Formula & Space group & System & Functional & Result \\
\hline
Pd$_5$CoGe$_3$ & Pmm2 & double counting: fixed, bands: r2scan, kelvin: 600 & r2SCAN+DMFT at 600 K with a fixed double counting & magnetic ions' share of the states at the poorer edge of the gap by DMFT, taken as 0 if there is no gap or a wide band sets it 0.00 % \\
ZnFe$_2$TiC$_2$ & P6$_3$/mmc & double counting: fixed, bands: r2scan, kelvin: 600 & r2SCAN+DMFT at 600 K with a fixed double counting & magnetic ions' share of the states at the poorer edge of the gap by DMFT, taken as 0 if there is no gap or a wide band sets it 0.00 % \\
Al$_3$Mn & Cmcm & double counting: fixed, bands: pbesol, kelvin: 600 & PBEsol+DMFT at 600 K with a fixed double counting & magnetic ions' share of the states at the poorer edge of the gap by DMFT, taken as 0 if there is no gap or a wide band sets it 0.00 % \\
Ir$_5$Mn$_3$ & Cmmm & - & PBEsol+DMFT at 600 K with a fixed double counting & magnetic ions' share of the states at the poorer edge of the gap by DMFT, taken as 0 if there is no gap or a wide band sets it 0.00 % \\
Cr$_9$Te & P$\bar{3}$m1 & double counting: fixed, bands: r2scan, kelvin: 600 & r2SCAN+DMFT at 600 K with a fixed double counting & magnetic ions' share of the states at the poorer edge of the gap by DMFT, taken as 0 if there is no gap or a wide band sets it 0.00 %; mean lasting moment of the Cr atoms by DMFT 0.21 μB \\
Co$_6$WGe & Fm$\bar{3}$m & double counting: fixed, bands: r2scan, kelvin: 600 & r2SCAN+DMFT at 600 K with a fixed double counting & magnetic ions' share of the states at the poorer edge of the gap by DMFT, taken as 0 if there is no gap or a wide band sets it 0.00 % \\
Mo$_3$B$_2$ & P4/mbm & - & r2SCAN+DMFT at 600 K with a fixed double counting & magnetic ions' share of the states at the poorer edge of the gap by DMFT, taken as 0 if there is no gap or a wide band sets it 0.00 % \\
SnCu$_3$O$_5$ & Pna2$_1$ & double counting: following, bands: r2scan, kelvin: 600 & r2SCAN+DMFT at 600 K & magnetic ions' share of the states at the poorer edge of the gap by DMFT, taken as 0 if there is no gap or a wide band sets it 48 % \\
Fe$_3$Cr$_3$BP$_2$ & P$\bar{6}$2m & double counting: fixed, bands: r2scan, kelvin: 600 & r2SCAN+DMFT at 600 K with a fixed double counting & magnetic ions' share of the states at the poorer edge of the gap by DMFT, taken as 0 if there is no gap or a wide band sets it 0.00 % \\
Nb$_3$CoS$_6$ & P6$_3$22 & - & PBEsol+DMFT at 600 K with a fixed double counting & magnetic ions' share of the states at the poorer edge of the gap by DMFT, taken as 0 if there is no gap or a wide band sets it 0.00 % \\
Mn$_3$KS$_6$ & P$\bar{3}$m1 & - & r2SCAN+DMFT at 600 K with a fixed double counting & magnetic ions' share of the states at the poorer edge of the gap by DMFT, taken as 0 if there is no gap or a wide band sets it 0.00 % \\
Fe$_3$MoSc$_2$ & P6$_3$/mmc & double counting: fixed, bands: r2scan, kelvin: 600 & r2SCAN+DMFT at 600 K with a fixed double counting & magnetic ions' share of the states at the poorer edge of the gap by DMFT, taken as 0 if there is no gap or a wide band sets it 0.00 % \\
hexagonal FeGe & P6/mmm & double counting: fixed, bands: pbesol, kelvin: 300 & PBEsol+DMFT at 300 K with a fixed double counting & magnetic ions' share of the states at the poorer edge of the gap by DMFT, taken as 0 if there is no gap or a wide band sets it 0.00 % \\
GaFe$_3$Ti$_2$ & P6$_3$/mmc & double counting: fixed, kelvin: 600 & PBEsol+DMFT at 600 K with a fixed double counting & magnetic ions' share of the states at the poorer edge of the gap by DMFT, taken as 0 if there is no gap or a wide band sets it 0.00 % \\
SnNi$_2$P & Pnma & - & PBEsol+DMFT at 600 K with a fixed double counting & magnetic ions' share of the states at the poorer edge of the gap by DMFT, taken as 0 if there is no gap or a wide band sets it 0.00 % \\
HfCoPd2 & P4/mmm & double counting: fixed, bands: r2scan, kelvin: 600 & r2SCAN+DMFT at 600 K with a fixed double counting & magnetic ions' share of the states at the poorer edge of the gap by DMFT, taken as 0 if there is no gap or a wide band sets it 0.00 % \\
Co$_2$FeMo$_6$B$_6$ & Immm & double counting: fixed, bands: r2scan, kelvin: 600 & r2SCAN+DMFT at 600 K with a fixed double counting & magnetic ions' share of the states at the poorer edge of the gap by DMFT, taken as 0 if there is no gap or a wide band sets it 0.00 % \\